Calculated properties

At the r2SCAN+rVV10 level, a CaI$_2$/WS$_2$ heterobilayer shows an E$_{bind}$ of 11.5 meV/Å², a van der Waals gap of 3.61 Å and an interfacial dipole shift of -0.0765 eV.
At the r2SCAN+rVV10 level, a PtSeTe/MoTeS heterobilayer (remark: unreliable, as it has next to no gap) shows an E$_{bind}$ of 16.7 meV/Å², a van der Waals gap of 3.52 Å and an interfacial dipole shift of -0.254 eV.
At the r2SCAN+rVV10 level, a PtSe$_2$/Bi$_2$Te$_2$S heterobilayer shows an E$_{bind}$ of 14.5 meV/Å², a van der Waals gap of 3.48 Å and an interfacial dipole shift of 0.0963 eV.
At the r2SCAN+rVV10 level, a HfNI/phosphorene heterobilayer shows an E$_{bind}$ of 17.04 meV/Å², a van der Waals gap of 3.644 Å and an interfacial dipole shift of -0.126 eV.